Computed values

- Lu$_3$TaO$_7$ in P$\bar{1}$: r2SCAN elastic tensor component C$_{24}$ 4.0 GPa, elastic tensor component C$_{25}$ 2.5 GPa, elastic tensor component C$_{26}$ 25.2 GPa, elastic tensor component C$_{34}$ 26.0 GPa, elastic tensor component C$_{35}$ -23.7 GPa, elastic tensor component C$_{36}$ 14.7 GPa
- PuSn$_3$ in Pm$\bar{3}$m: r2SCAN (remark: not the ground state) total magnetic moment per atom 1.39 μB/atom